Calculated properties

Task: estimate the PET-OMat-S (machine-learned potential) result for the Au-Zn compound Au3Zn (space group Pm-3m).
Answer: volume of the unit cell (4 atoms) 68.72 Å³ and volume per atom 17.18 Å³

Q: What does r2SCAN give for the Hf-Ti compound HfTi3 (space group R-3m)?
A: The unit-cell volume (hexagonal axes) is 453.4 Å³ and the number of atoms in the cell is 24.

Task: estimate the SevenNet-l3i5 (machine-learned potential) result for the Sr-Ir-Co-Pt compound Sr8Ir4Co3Pt (space group R3m).
Answer: unit-cell volume (hexagonal axes) 1573 Å³ and number of formula units Z 3

Q: What does PET-OMat-S (machine-learned potential) give for WMn2AlB4 (tungsten manganese aluminum boride) (space group Pmmm)?
A: The cell volume V is 74.09 Å³ and the number of formula units Z is 1.

Q: What does r²SCAN+rVV10 give for Tl3PbIn3Br8 (thallium lead indium bromide) (space group R-3m)?
A: The unit cell volume (hexagonal axes) is 1696 Å³, the number of formula units Z is 3 and the volume per atom is 37.69 Å³.

Q: What does r²SCAN+U give for FeThRuO6 (iron thorium ruthenium oxide) (space group P21/m)?
A: The unit cell volume is 231.3 Å³ and the number of atoms in the cell is 18.

Q: What does PET-MAD-S 1.6 (machine-learned potential) give for PbSiGe6 (space group I-4)?
A: The unit cell volume (Z = 2) is 393.1 Å³.

Task: estimate the PBEsol result for BiTiO3 (bismuth titanium oxide) (space group R-3c).
Answer: volume of the conventional unit cell (hexagonal axes, Z = 6) 357.2 Å³

Task: estimate the r²SCAN+U result for Co7IrAs16O48 (space group C2/m).
Answer: conventional cell volume 1440 Å³ and number of formula units Z 2

Q: What does PET-MAD-S 1.6 (machine-learned potential) give for HfMoNb2N4 (hafnium molybdenum niobium nitride) (space group Pmm2)?
A: The unit cell volume is 85.42 Å³ and the number of formula units Z is 1.

Task: estimate the Stillinger-Weber (force field) result for HgZn4S4Se (space group Imm2).
Answer: unit-cell volume (20 atoms) 429.5 Å³ and volume per atom 21.48 Å³

Task: estimate the r2SCAN result for the Ti-Rh-Al compound TiRh4Al (space group P4/mmm).
Answer: cell volume 165.1 Å³ and number of atoms in the cell 12